Computed values

Calculations on SrMg2Pd (Cmcm) with r2SCAN meta-GGA yield a ħω_p of 4.5 eV, a square root of the mean-square Fermi velocity of 0.58 ×10⁶ m/s, a ħω_ln of 12 meV, a ħω̄_2 of 17 meV, an electron-phonon coupling constant λ times mean square phonon energy of 87 meV² and a phonon energy ħω where cumulative λ(ω) reaches λ/2 of 12 meV. With r2SCAN meta-GGA, we obtain for Zr5CN4 (R-3m) a ħω_p,a of 7.4 eV and a c-axis plasma frequency of 6.6 eV. With PBEsol with spin–orbit coupling, we obtain for Sc4Bi3Te (Cmmm) a ħω_p,a of 3.4 eV, a Drude plasma frequency along b of 3.4 eV and a c-axis plasma frequency of 3.4 eV. Calculations on DyPtAs (P6_3/mmc) with r2SCAN meta-GGA yield a ħω_p of 3.0 eV, a square root of the mean-square Fermi velocity of 0.56 ×10⁶ m/s, a ħω_ln of 9.0 meV, a ħω̄_2 of 12 meV, an electron-phonon coupling constant λ times mean square phonon energy of 47 meV² and a phonon energy ħω where cumulative λ(ω) reaches λ/2 of 9.7 meV. With r2SCAN meta-GGA, we obtain for Er2Mg2Ru (I4/mmm) a ħω_p of 4.7 eV, a square root of the mean-square Fermi velocity of 0.66 ×10⁶ m/s, a density of states at the Fermi level for both spins of 0.46 per eV per atom, an electron-phonon coupling strength of 0.23, an electron–phonon transport coupling constant λ_tr of 0.22 and a λ_tr-weighted median phonon energy of 17 meV. With r2SCAN meta-GGA, we obtain for Mg4AuIn2 (I4/mmm) a ħω_p of 6.9 eV, a square root of the mean-square Fermi velocity of 1.17 ×10⁶ m/s, a density of states at the Fermi level for both spins of 0.30 per eV per atom, an electron-phonon coupling strength of 0.34, an electron–phonon transport coupling constant λ_tr of 0.32 and a λ_tr-weighted median phonon energy of 10 meV. Calculations on Ti3ZnO (Cmcm) with r2SCAN meta-GGA yield a ħω_p,a of 4.8 eV, a Drude plasma frequency along b of 2.0 eV and a c-axis plasma frequency of 2.6 eV. With r2SCAN meta-GGA, we obtain for Ba4RhAuZn2 (P-6m2) a ħω_p of 2.1 eV, a square root of the mean-square Fermi velocity of 0.37 ×10⁶ m/s, a ħω_ln of 5.9 meV, a ħω̄_2 of 8.8 meV, an electron-phonon coupling constant λ times mean square phonon energy of 21 meV² and a phonon energy ħω where cumulative λ(ω) reaches λ/2 of 7.0 meV. Calculations on Mn3Si (Fm-3m) with DFT (PBEsol) yield a plasma frequency of the majority-spin carriers of 2.9 eV, a N(E_F) for majority spin of 0.96 per eV per atom, a majority-spin electron–phonon coupling constant λ of 0.77 and a spin-resolved λ_tr for the majority channel of 0.86. Calculations on Hf2Si (I4/mcm) with r2SCAN meta-GGA yield a ħω_p of 3.6 eV, a square root of the mean-square Fermi velocity of 0.47 ×10⁶ m/s, a ħω_ln of 17 meV, a ħω̄_2 of 21 meV, an electron-phonon coupling constant λ times mean square phonon energy of 100 meV² and a phonon energy ħω where cumulative λ(ω) reaches λ/2 of 15 meV. With r2SCAN meta-GGA, we obtain for hexagonal ZrP a ħω_p of 3.2 eV, a square root of the mean-square Fermi velocity of 0.48 ×10⁶ m/s, a density of states at the Fermi level for both spins of 0.32 per eV per atom, an electron-phonon coupling strength of 0.25, an electron–phonon transport coupling constant λ_tr of 0.29 and a λ_tr-weighted median phonon energy of 20 meV. Calculations on CoGa2Al6 (P-62m) with r2SCAN meta-GGA yield a ħω_p of 6.5 eV, a square root of the mean-square Fermi velocity of 0.98 ×10⁶ m/s, a ħω_ln of 9.8 meV, a ħω̄_2 of 17 meV, an electron-phonon coupling constant λ times mean square phonon energy of 210 meV² and a phonon energy ħω where cumulative λ(ω) reaches λ/2 of 7.3 meV.